Simulation summary

We ran LDA on Fe3S4Ti2 [#8] and found that its D(E) averaged from about 0.4 eV below to about 0.4 eV above E_F is 0.892 states/eV per atom, its spin polarisation near the Fermi level is -36.55 % and its largest on-site spin moment is 2.297 μ_B.